Calculated properties

| Formula | Symmetry | System | Theory | Remark | Result |
|---|---|---|---|---|---|
| Ag2ZnO4 | I41/a | - | r2SCAN + SOC | The undoped crystal's own electrons and holes change the coefficient by 10 μV/K or more up to 10¹⁹ per cm³ at 900 K, and the second set's often at heavier doping and lower temperature too. Those values, of which some even have their sign reversed, hang on the gap, and on giving electrons and holes the same relaxation time. r2SCAN usually makes a gap too narrow. HSE06 gives these bands a gap of 2.18 eV | electrical conductivity per relaxation time σ/τ of the undoped material at 600 K 0.00095 ×10¹⁸ per Ω m s; electrical conductivity per relaxation time σ/τ of the undoped material at 900 K 0.039 ×10¹⁸ per Ω m s |
| orthorhombic TaNi2Si | Pnma | - | r²SCAN | - | V/N 12.6 Å3/atom |
| monoclinic PtNi2Te6 | C2/m | - | r2SCAN+rVV10 | - | shortest interlayer contact 3.46 Å |
| C12H8CoN8 | P-1 | - | r2SCAN+rVV10 | - | energy above the hull (EAH) 274 meV per atom; cohesive energy per atom 5.21 eV per atom; density 1.83 g cm⁻³ |
| triclinic MoPb2CsF8 | P-1 | - | r2SCAN+U shifted to the HSE06 gap | - | refractive index at 589 nm in a direction 24° from the a axis 1.71; refractive index n for 589 nm light polarised at 40° to the c axis 1.75; refractive index n for 589 nm light polarised at 56° to the c axis 1.78 |
| tetragonal Pd7V | I4/mmm | - | SevenNet-l3i5 (machine-learned potential) | - | formation energy -0.16 eV per atom |
| vacancy-ordered double perovskite rubidium hexachlorotitanate(IV) | - | - | r2SCAN+rVV10 | - | vibrational free energy at 50 K 27 meV per atom; vibrational free energy at 100 K 21 meV per atom; vibrational free energy at 200 K -3 meV per atom; vibrational free energy at 298 K -38 meV per atom; vibrational free energy at 600 K -189 meV per atom; vibrational free energy at 1000 K -449 meV per atom |
| cubic InAgRhY | F-43m | - | r²SCAN | - | ε_2^inter(0.5 eV) 90; ε_2^inter(0.75 eV) 31; ε_2^inter(1 eV) 27; ε_2^inter(1.25 eV) 20; ε_2^inter(1.5 eV) 11; ε_2^inter(2 eV) 11 |
| AlN/Al0.75Ga0.25N heterojunction (substrate: GaN(0001)) | - | - | HSE06 + SOC | - | E_c(Al0.75Ga0.25N) - E_c(AlN) -0.446 eV; calculated energy gap of AlN 5.080 eV; calculated energy gap of Al0.75Ga0.25N 4.544 eV |
| rhombohedral Pt3Se4 | R-3m | - | HSE | - | calculated bandgap energy 0.00 eV |
| hexagonal Mn6MgP4 | P-6m2 | - | r²SCAN | - | modulus of rigidity 87.2 GPa; Young's modulus (Y) 210 GPa; negative ratio of transverse to axial strain 0.20; density 5.62 g cm⁻³; modulus of hydrostatic compression 116 GPa; universal elastic anisotropy index 0.09 |
| orthorhombic NH4PO2F2 | Pnma | - | r2SCAN+rVV10 | - | V_zz(N) -0.92 ×10²¹ V/m²; EFG asymmetry parameter η at the N site 0.90; absolute value of the nuclear quadrupole coupling constant of nitrogen 0.453 MHz; highest N NQR frequency 0.442 MHz; V_zz(P) -9.50 ×10²¹ V/m²; EFG asymmetry parameter η at the P site 0.52 |
| amorphous Si54K30Na16 oxide | - | - | r2SCAN+rVV10 | a learned potential made the glass; the cells have voids; this method failed its lab check; its conductivities tend to be low | Allen–Feldman thermal conductivity κ_AF at T = 600 K 0.693 W/(m·K) |
| Pd2CuSn4 | R-3m | +3.6% shear strain between [0001] and [1-100] | GGA-PBEsol | - | wavenumber of the lowest-lying optical phonon at the Brillouin zone centre (negative if imaginary) 50.96 cm⁻¹ |
| crystalline Mo3TaN4/a-HfSiO4 interface, with 4.5 O/nm² at the interface | - | - | r2SCAN with HSE06 band edges | a learned potential made the glass; doubtful | E_F − E_v at the interface 3.704 eV |
| Na2Cu4S3 | C2/m | holes | r2SCAN + SOC | The undoped crystal's own electrons and holes change the coefficient by 10 μV/K or more up to 10¹⁹ per cm³ at 300 K, up to 10²⁰ at 600 K and up to 10²⁰ at 900 K, and the second set's often at heavier doping and lower temperature too. Those values hang on the gap, and on giving electrons and holes the same relaxation time. r2SCAN usually makes a gap too narrow. HSE06 gives these bands a gap of 0.78 eV | thermoelectric power at 900 K and a carrier density of 1e+18 cm⁻³ 59 uV/K; thermoelectric power at 900 K and a carrier density of 1e+19 cm⁻³ 78 uV/K; thermoelectric power at 900 K and a carrier density of 1e+20 cm⁻³ 174 uV/K; thermoelectric power at 900 K and a carrier density of 1e+21 cm⁻³ 81 uV/K |
| tetragonal InAu2Zr2 | P4/mbm | - | r²SCAN | - | NN Au–Au separation 2.74 Å; shortest Zr–Au bond length 2.80 Å; shortest Au–In bond length 2.94 Å |
| BaRh2Cu3 | P6/mmm | - | SevenNet-0 (machine-learned potential) | - | incompressibility 97 GPa |
| tetragonal RhSr2N2 | I4/mmm | - | r²SCAN | - | width of the hyperbolic region 0.00 eV; avg. Im ε_inter for λ from 800 to 2500 nm 3.6 |
| CrZr3S6 | R-3 | - | PBEsol+DMFT at 600 K with a fixed double counting | - | relative DMFT spectral weight of the magnetic ions at the poorer gap edge (taken as 0 for no gap or a gap set by a wide band) 0.00 % |
| tetragonal CaO2(001)/orthorhombic Cs2S(100) heterojunction | - | - | r2SCAN+rVV10 with HSE06 band edges | - | E_v(CaO2) - E_v(Cs2S) -1.69 eV |
| monoclinic RuAlO4 | P2_1/c | - | PBEsol+U | - | optical permittivity ε_opt 11.8; ε_ion 13.1; refractive index n 3.44; optical anisotropy Δn 0.586; normal-incidence reflectance below the band gap 0.302; optical polarizability 11.0 Å³ per formula unit |
| melt-quenched amorphous As–Se–S (36 at.% As, 32 at.% Se and 32 at.% S) | - | - | r2SCAN with HSE06's shift | a learned potential made the glass | index of refraction (n) for 1550 nm light 2.598 |
| monoclinic C8H5NO5 | P2_1/c | - | r2SCAN+rVV10 | - | energy above the hull (EAH) 462 meV per atom; cohesive energy per atom 5.13 eV per atom; density 1.79 g cm⁻³ |